[r2SCAN] triclinic LuHfNbO6 [P-1, No. 2]: unit cell volume = 209.5 Å³, number of atoms in the cell = 18
[rVV10] rhombohedral Sc2GeSe4 [R-3m, No. 166]: unit-cell volume (hexagonal axes) = 554.3 Å³, number of formula units Z = 3
[PBEsol] Ta4BC [I422]: unit-cell volume = 156.0 Å³, number of formula units Z = 2, volume per atom = 13.00 Å³
[rev-vdW-DF2] monoclinic PdGeS3 [C2/m, No. 12]: volume of the conventional unit cell = 431.0 Å³, number of formula units Z = 4
[LDA] monoclinic Bi5SbTe9 [Cm, No. 8]: volume of the conventional unit cell (Z = 2) = 986.6 Å³
[r2SCAN] CsPdMoF6 [Imma]: cell volume V (36 atoms) = 643.0 Å³
[r2SCAN+rVV10] monoclinic LiLaCoCu [C2, No. 5]: conventional cell volume = 148.1 Å³, number of formula units Z = 2
[PBEsol] tetragonal Mn2CoAl [P4mm, No. 99] (remark: doubtful): volume of the conventional unit cell = 44.99 Å³, number of formula units Z = 1
[r2SCAN+D3(BJ)] hexagonal zinc(II) sulfide [P63/mmc, No. 194]: unit-cell volume = 64.47 Å³, number of atoms in the cell = 4
[r2SCAN] tetragonal KI3O8 [P-421m, No. 113]: unit-cell volume (Z = 2) = 436.8 Å³
[r2SCAN+rVV10] monoclinic HgZn36Mn2PtTe40 [Pm, No. 6]: unit-cell volume (Z = 1) = 2268 Å³
[HSE06] monoclinic Cs2Hg3I8 [Cm, No. 8] (remark: it relaxed far from the starting structure): volume of the conventional unit cell = 1347 Å³, number of formula units Z = 2
[r2SCAN] rhombohedral LaLuAl2O6 [R32, No. 155]: unit cell volume (hexagonal axes) = 313.2 Å³, number of formula units Z = 3
[r2SCAN] CoPdNi3 [Cm]: conventional cell volume = 115.6 Å³, number of atoms in the cell = 10, volume per atom = 11.56 Å³
[revTPSS] cubic wolfram [Fm-3m, No. 225]: unit cell volume (4 atoms) = 64.42 Å³
[PET-MAD-S 1.6 (machine-learned potential)] monoclinic Na2Pb2S3 [C2/m, No. 12]: cell volume V (Z = 2) = 405.1 Å³
[PBE] W2Mo [P-3m1]: unit cell volume = 47.70 Å³, number of atoms in the cell = 3
[HSE06] Ta3NbCr8 [P-4m2]: volume of the unit cell = 161.7 Å³, number of atoms in the cell = 12
[r2SCAN+rVV10] In2AlF5 [C2/c]: unit cell volume = 478.1 Å³, number of atoms in the cell = 32
[PBEsol] thortveitite (Sc2Si2O7) [C2/m]: unit-cell volume = 253.0 Å³, number of atoms in the cell = 22
[r2SCAN] tetragonal MnIr [I41/amd, No. 141]: volume of the conventional unit cell = 110.1 Å³, number of formula units Z = 4, volume per atom = 13.76 Å³
[PET-OMAD-S (machine-learned potential)] cubic Ta3Mo5 [Im-3m, No. 229]: volume of the conventional unit cell (Z = 2) = 256.9 Å³
[PET-OMat-S (machine-learned potential)] rhombohedral TiPtSi4 [R-3m, No. 166]: volume of the unit cell (hexagonal axes) = 291.6 Å³, number of formula units Z = 3
[r2SCAN+rVV10] Li3BiO4 [P42/mnm]: conventional cell volume (32 atoms) = 317.1 Å³
[PBEsol] monoclinic CrAlB [P2/m, No. 10]: unit-cell volume (Z = 2) = 68.09 Å³
[MACE-MPA-0 (machine-learned potential)] monoclinic SnSiO4 [P2, No. 3]: unit cell volume (18 atoms) = 285.5 Å³
[r2SCAN] cubic Cs3SeO4H [P-43m, No. 215]: unit-cell volume (9 atoms) = 228.3 Å³
[r2SCAN+rVV10] stumpflite (PtSb): unit-cell volume = 82.60 Å³, number of formula units Z = 2
[AM05] orthorhombic NbWMo2 [Cmmm, No. 65]: cell volume = 127.4 Å³, number of atoms in the cell = 8, volume per atom = 15.92 Å³
[r2SCAN] monoclinic KAgFe2S4 [Pc, No. 7]: volume of the unit cell = 371.4 Å³, number of atoms in the cell = 16, volume per atom = 23.21 Å³
[MACE-MPA-0+D3(BJ) (machine-learned potential)] orthorhombic gallium orthovanadate [Cmmm, No. 65]: unit cell volume (12 atoms) = 121.4 Å³
[r2SCAN+SOC] CaC2N2SeS [P-1] (remark: doubtful: it relaxed to a cell whose proportions differ from the given one's by over 8%): conventional cell volume = 254.8 Å³, number of formula units Z = 2, volume per atom = 18.20 Å³